Computed values

substitutional Te on the Ge site at the GeO2/Ge(001) interface, 2D concentration of 1.55×10¹⁴ atoms per cm² by HSE06 (remark: energies inside the oxide are probably several eV too high; a lone dopant may differ; an idealized interface; this method failed its lab check) -> energy relative to the main interface site (in place of Ge, in the interior of Ge) 1.58 eV, energy relative to the main interface site (in place of Ge, in the second atomic layer of Ge) 0.00 eV, energy relative to the main interface site (in place of Ge, in the interior of GeO2) 2.50 eV
Zr_Mo at the Mo(110)/4H-SiC(0001) interface, 2D concentration of 1.22×10¹⁴ atoms per cm² by HSE06 (remark: the contact is strongly strained; an idealized interface; the same calculation in r2SCAN failed its lab check on Si and Ge) -> energy relative to the main interface site (in place of Mo, in the first atomic layer of Mo) 0.00 eV, energy relative to the main interface site (in place of Mo, in the interior of Mo) 1.21 eV
Sn in place of Al or Ga at the interface of Al0.5Ga0.5As on GaAs(001), 1.56×10¹⁴ per cm² by r2SCAN -> energy relative to the main interface site (in place of Ga, in the interior of GaAs) 0.06 eV, energy relative to the main interface site (in place of Ga, in the eighth atomic layer of GaAs) 0.06 eV, energy relative to the main interface site (in place of Ga, in the fourth atomic layer of GaAs) 0.06 eV, energy relative to the main interface site (in place of Ga, in the second atomic layer of GaAs) 0.04 eV, energy relative to the main interface site (in place of Al, in the first atomic layer of Al0.5Ga0.5As) 0.06 eV, energy relative to the main interface site (in place of Ga, in the first atomic layer of Al0.5Ga0.5As) 0.00 eV
carbon substitution for phosphorus at the TiN(001)/InP(001) interface, 2D concentration of 1.43×10¹⁴ atoms per cm² by HSE06 (remark: an idealized interface; the same calculation in r2SCAN failed its lab check on Si and Ge) -> energy relative to the main interface site (in place of P, in the interior of InP) 0.98 eV, energy relative to the main interface site (in place of P, in the third atomic layer of InP) 0.00 eV
Cl as an interstitial at the interface of C49-TiSi2(131) on Si(111), 1.3×10¹⁴ per cm² by HSE06 (remark: another sort of site lies lower; a lone dopant may differ; an idealized interface; the same calculation in r2SCAN failed its lab check) -> energy relative to the main interface site (as an interstitial, in the interior of Si) 2.36 eV, energy relative to the main interface site (as an interstitial, in the interface) 0.00 eV, energy relative to the main interface site (in place of Si, in the first atomic layer of C49-TiSi2) -0.06 eV, energy relative to the main interface site (as an interstitial, in the interior of C49-TiSi2) 5.67 eV
NiSi(010)/Si(001) interface with Al substituted for Si, 2D concentration of 1.69×10¹⁴ atoms per cm² by HSE06 (remark: an idealized interface; the same calculation in r2SCAN failed its lab check) -> energy relative to the main interface site (in place of Si, in the interior of Si) 1.78 eV, energy relative to the main interface site (in place of Si, in the third atomic layer of Si) 1.30 eV, energy relative to the main interface site (in place of Si, in the second atomic layer of NiSi) 0.05 eV, energy relative to the main interface site (in place of Si, in the third atomic layer of NiSi) 0.00 eV, energy relative to the main interface site (in place of Si, in the interior of NiSi) 0.20 eV
Be in place of Ge at the interface of GaAs on Ge(110), 1.46×10¹⁴ per cm² by r2SCAN -> energy relative to the main interface site (in place of Ge, in the interior of Ge) 0.13 eV, energy relative to the main interface site (in place of Ge, in the fourth atomic layer of Ge) 0.15 eV, energy relative to the main interface site (in place of Ge, in the second atomic layer of Ge) 0.16 eV, energy relative to the main interface site (in place of Ge, in the first atomic layer of Ge) 0.00 eV
Mg_Ga at the Pt(001)/GaN(0001) interface, 2D concentration of 1.42×10¹⁴ atoms per cm² by HSE06 (remark: a lone dopant may differ; an idealized interface; the same calculation in r2SCAN failed its lab check on Si and Ge) -> energy relative to the main interface site (in place of Ga, in the interior of GaN) 0.96 eV, energy relative to the main interface site (in place of Ga, in the third atomic layer of GaN) 0.28 eV, energy relative to the main interface site (in place of Ga, in the first atomic layer of GaN) 0.00 eV
B-for-Ge or B-for-Si substitution at the heterointerface of SiO2 on (001)-oriented Si0.5Ge0.5, 2D concentration of 1.62×10¹⁴ atoms per cm² by r2SCAN (remark: energies inside the insulator are largely the cost of charging the slab; an idealized interface; this method failed its lab check) -> energy relative to the main interface site (in place of Si, in the interior of Si0.5Ge0.5) 0.27 eV, energy relative to the main interface site (in place of Ge, in the interior of Si0.5Ge0.5) 0.29 eV, energy relative to the main interface site (in place of Ge, in the sixth atomic layer of Si0.5Ge0.5) 0.29 eV, energy relative to the main interface site (in place of Si, in the third atomic layer of Si0.5Ge0.5) 0.26 eV, energy relative to the main interface site (in place of Si, in the second atomic layer of Si0.5Ge0.5) 0.07 eV, energy relative to the main interface site (in place of Ge, in the second atomic layer of Si0.5Ge0.5) 0.00 eV
Ga in place of Si at the interface of CoSi2(110) on Si(110), 1.59×10¹⁴ per cm² by HSE06 (remark: the contact is strongly strained; an idealized interface; the same calculation in r2SCAN failed its lab check) -> energy relative to the main interface site (in place of Si, in the interior of Si) 0.88 eV, energy relative to the main interface site (in place of Si, in the third atomic layer of Si) 0.51 eV, energy relative to the main interface site (in place of Si, in the first atomic layer of Si) 0.00 eV, energy relative to the main interface site (in place of Si, in the interior of CoSi2) 0.62 eV
La in place of Co at the interface of CoSi2(110) on Si(110), 1.59×10¹⁴ per cm² by HSE06 (remark: another sort of site lies lower; the contact is strongly strained; a lone dopant may differ; an idealized interface; the same calculation in r2SCAN failed its lab check) -> energy relative to the main interface site (in place of Si, in the first atomic layer of Si) -1.38 eV, energy relative to the main interface site (in place of Co, in the interface) 0.00 eV, energy relative to the main interface site (in place of Co, in the interior of CoSi2) 2.58 eV
arsenic replacing silicon at the interface between NiSi2(001) and Si(001), 2D concentration of 1.69×10¹⁴ atoms per cm² by HSE06 (remark: an idealized interface; the same calculation in r2SCAN failed its lab check) -> energy relative to the main interface site (in place of Si, in the interior of Si) 0.31 eV, energy relative to the main interface site (in place of Si, in the third atomic layer of Si) 0.00 eV, energy relative to the main interface site (in place of Si, in the interior of NiSi2) 0.66 eV
WSi2(110)/Si(001) interface with S substituted for Si, 2D concentration of 1.12×10¹⁴ atoms per cm² by r2SCAN (remark: an idealized interface; this method failed its lab check) -> energy relative to the main interface site (in place of Si, in the interior of WSi2) 2.62 eV